DFT results

La2Ta2(TeO4)(PO4)4(SO4) (No. 1) was studied in HSEsol, where its volume of the conventional unit cell (34 atoms) equals 539.9 Å³. Within MACE-MPA-0 (machine-learned potential), Mn2CoSn (No. 216) is found to have a volume of the conventional unit cell of 220.9 Å³ and a number of atoms in the cell of 16. Within DFT-PBEsol, HfV2Si6 (No. 21) is found to have a volume of the conventional unit cell (Z = 2) of 246.7 Å³. Lu3H2O3I (No. 160) was studied in r²SCAN+D3, where its volume of the conventional unit cell (hexagonal axes, 27 atoms) equals 391.8 Å³ and its volume per atom equals 14.51 Å³. MoPb2 (No. 140) was studied in DFT-PBEsol, where its volume of the conventional unit cell equals 266.2 Å³, its number of atoms in the cell equals 12 and its volume per atom equals 22.18 Å³. Within r²SCAN+rVV10, Cs2HgCdCl6 (Fm-3m) is found to have a volume of the conventional unit cell (40 atoms) of 1158 Å³. AuCuGa4 (P4/mmm) was studied in SOGGA, where its volume of the conventional unit cell equals 101.7 Å³ and its number of formula units Z equals 1. Within N12, ZrHfZn (No. 107) is found to have a volume of the conventional unit cell of 117.6 Å³ and a number of formula units Z of 2. Al7PAs4Sb2 (R3m) was studied in PET-MAD-S 1.6 (machine-learned potential), where its volume of the conventional unit cell (hexagonal axes) equals 1022 Å³ and its number of formula units Z equals 3. Within DFT-r2SCAN, La2ScRh3 (No. 71) is found to have a volume of the conventional unit cell (Z = 2) of 256.8 Å³. Within MACE-MPA-0 (machine-learned potential), Zr2Ru3IrSi3 (Amm2) is found to have a volume of the conventional unit cell (Z = 2) of 272.9 Å³. Within EAM (force field), PdPt5Cu2 (No. 139) is found to have a volume of the conventional unit cell of 222.1 Å³, a number of atoms in the cell of 16 and a volume per atom of 13.88 Å³. Within r²SCAN+U+rVV10, FeMoO4Br (No. 8) is found to have a volume of the conventional unit cell (14 atoms) of 238.6 Å³. Al2HfN2 (No. 166) was studied in rVV10, where its volume of the conventional unit cell (hexagonal axes) equals 176.2 Å³ and its number of atoms in the cell equals 15. Within PBEsol+U, KCrS2O8 (No. 147) is found to have a volume of the conventional unit cell of 151.7 Å³, a number of atoms in the cell of 12 and a volume per atom of 12.64 Å³. IrSi2 (I4/mcm) was studied in DFT-PBEsol, where its volume of the conventional unit cell equals 170.0 Å³ and its number of formula units Z equals 4. Ni4Ta2O9 (Pbcn) was studied in r²SCAN+U, where its volume of the conventional unit cell equals 637.8 Å³ and its number of atoms in the cell equals 60. Within r²SCAN+U, layered LiCrO2 is found to have a volume of the conventional unit cell (hexagonal axes) of 104.8 Å³ and a number of formula units Z of 3. Within BLYP, D03 Cu3Al is found to have a volume of the conventional unit cell (16 atoms) of 209.1 Å³ and a volume per atom of 13.07 Å³. Within DFT-r2SCAN, Mn4Ni5PdCu2 (I4mm) is found to have a volume of the conventional unit cell (Z = 2) of 295.4 Å³ and a volume per atom of 12.31 Å³. Within DFT-r2SCAN, Cs2PoBrCl5 (I4mm) is found to have a volume of the conventional unit cell of 621.7 Å³, a number of atoms in the cell of 18 and a volume per atom of 34.54 Å³. Within EAM (force field), MoPt3 (P63/mmc) is found to have a volume of the conventional unit cell of 124.4 Å³ and a number of atoms in the cell of 8. Within DFT-r2SCAN, Y4Ir (No. 87) is found to have a volume of the conventional unit cell (Z = 2) of 282.4 Å³. MnCo2Ir (No. 123) was studied in DFT-r2SCAN, where its volume of the conventional unit cell equals 50.92 Å³, its number of formula units Z equals 1 and its volume per atom equals 12.73 Å³. Within DFT-PBE, Li2NbSbO6 (R3) is found to have a volume of the conventional unit cell (hexagonal axes, 30 atoms) of 350.0 Å³. IrCoNi2Si2 (No. 99) was studied in DFT-r2SCAN, where its volume of the conventional unit cell equals 70.92 Å³ and its number of atoms in the cell equals 6. Ca2Pd4ZnSi3 (No. 115) was studied in DFT-r2SCAN, where its volume of the conventional unit cell equals 177.1 Å³ and its number of atoms in the cell equals 10. body-centered tetragonal In was studied in DFT-PBEsol, where its volume of the conventional unit cell equals 51.08 Å³ and its number of atoms in the cell equals 2. B2 ScPt (No. 221) was studied in LAK, where its volume of the conventional unit cell (Z = 1) equals 36.52 Å³. Within SevenNet-0 (machine-learned potential), MoNbCrN3 (No. 44) is found to have a volume of the conventional unit cell of 123.2 Å³, a number of atoms in the cell of 12 and a volume per atom of 10.27 Å³. Ti7Mn8Ga (No. 221) was studied in DFT-PBEsol, where its volume of the conventional unit cell equals 204.6 Å³ and its number of formula units Z equals 1. Ti4Ta2Sn3C4 (No. 187) was studied in DFT-r2SCAN, where its volume of the conventional unit cell (Z = 1) equals 188.0 Å³.